Simulation summary

| compound | space group | functional | net spin moment [Bohr magnetons per atom] |
|---|---|---|---|
| Pu3SrK4O12 | Im-3m | r²SCAN | 0.30 |